First-principles data

* CaVSi4O10 (P4/ncc): r²SCAN+U V 3d orbital occupancy per atom 3.4, normalized first moment of the occupied V 3d projected density of states about the VBM -1.08 eV, Si 3p orbital occupancy per atom 0.9, normalized first moment of the occupied Si 3p projected density of states about the VBM -7.77 eV, O 2p orbital occupancy per atom 5.1, normalized first moment of the occupied O 2p projected density of states about the VBM -5.72 eV
* InVI2F (P4/mmm): r²SCAN+U+rVV10 In 5s orbital occupancy per atom 1.9, normalized first moment of the occupied In 5s projected density of states about the VBM -3.50 eV, In 5p orbital occupancy per atom 0.8, normalized first moment of the occupied In 5p projected density of states about the VBM -3.35 eV, V 3d orbital occupancy per atom 3.5, normalized first moment of the occupied V 3d projected density of states about the VBM -1.24 eV
* PdRh8La3 (R-3m): r2SCAN meta-GGA La 5d orbital occupancy per atom 2.1, band center ε_5d − E_F of occupied La states -2.49 eV, La 4f orbital occupancy per atom 0.2, band center ε_4f − E_F of occupied La states -1.75 eV, Rh 4d orbital occupancy per atom 8.2, band center ε_4d − E_F of occupied Rh states -2.39 eV
* Hf6RhBi2 (P-62m): r2SCAN meta-GGA Bi 6p orbital occupancy per atom 3.6, band center ε_6p − E_F of occupied Bi states -3.90 eV
* IrPtBa2N2 (Pmmm): r2SCAN meta-GGA N 2p orbital occupancy per atom 4.2, band center ε_2p − E_F of occupied N states -4.43 eV
* Yb2Na4GeP4 (Cc): r2SCAN meta-GGA Yb 5d orbital occupancy per atom 1.7, Yb 4f orbital occupancy per atom 13.8, band center ε_4f − E_F of occupied Yb states -0.21 eV, Ge 4s orbital occupancy per atom 1.2, band center ε_4s − E_F of occupied Ge states -10.65 eV, Ge 4p orbital occupancy per atom 2.4
* PaSc3Rb3Te8 (R-3m): r²SCAN+rVV10 Rb 4p orbital occupancy per atom 6.0, normalized first moment of the occupied Rb 4p projected density of states about the VBM -12.14 eV, Sc 3d orbital occupancy per atom 1.6, Pa 6d orbital occupancy per atom 2.5, Pa 5f orbital occupancy per atom 1.8, normalized first moment of the occupied Pa 5f projected density of states about the VBM -0.70 eV
* Sn3Pd12Mo (P4/mmm): r2SCAN meta-GGA Mo 4d orbital occupancy per atom 5.0, band center ε_4d − E_F of occupied Mo states -2.93 eV, Pd 4d orbital occupancy per atom 9.3, band center ε_4d − E_F of occupied Pd states -3.18 eV, Sn 5s orbital occupancy per atom 1.4, band center ε_5s − E_F of occupied Sn states -7.93 eV
* C16H16N4OS (P-1): r²SCAN+rVV10 N 2p orbital occupancy per atom 3.5, normalized first moment of the occupied N 2p projected density of states about the VBM -5.01 eV, S 3p orbital occupancy per atom 4.4, normalized first moment of the occupied S 3p projected density of states about the VBM -1.19 eV
* Ga3CdSr (I-4m2): r2SCAN meta-GGA Cd 4d orbital occupancy per atom 9.9, band center ε_4d − E_F of occupied Cd states -9.40 eV, Ga 4s orbital occupancy per atom 1.2, band center ε_4s − E_F of occupied Ga states -6.60 eV, Ga 4p orbital occupancy per atom 2.6, band center ε_4p − E_F of occupied Ga states -2.93 eV
* BaGeO3 (P-62m): r2SCAN meta-GGA O 2p orbital occupancy per atom 5.2, normalized first moment of the occupied O 2p projected density of states about the VBM -1.63 eV
* Rb2SiBr6 (Fm-3m): r²SCAN+rVV10 Rb 4p orbital occupancy per atom 6.0, normalized first moment of the occupied Rb 4p projected density of states about the VBM -9.39 eV, Si 3p orbital occupancy per atom 2.2, Br 4p orbital occupancy per atom 5.4, normalized first moment of the occupied Br 4p projected density of states about the VBM -1.69 eV
* Cr2Sr3O8 (P-1): r²SCAN+U Cr 3d orbital occupancy per atom 3.9, normalized first moment of the occupied Cr 3d projected density of states about the VBM -5.12 eV, O 2p orbital occupancy per atom 5.0, normalized first moment of the occupied O 2p projected density of states about the VBM -4.12 eV
* GaAuCa4 (C2/c): r2SCAN meta-GGA Au 5d orbital occupancy per atom 9.9, band center ε_5d − E_F of occupied Au states -4.70 eV, Ga 4s orbital occupancy per atom 1.7, band center ε_4s − E_F of occupied Ga states -5.75 eV, Ga 4p orbital occupancy per atom 3.4, band center ε_4p − E_F of occupied Ga states -1.19 eV
* InZn2Au2 (I4/mmm): r2SCAN meta-GGA In 5p orbital occupancy per atom 2.3, band center ε_5p − E_F of occupied In states -3.72 eV
* Ba4YMn3O12 (R-3m): r²SCAN+U O 2p orbital occupancy per atom 5.1, band center ε_2p − E_F of occupied O states -1.93 eV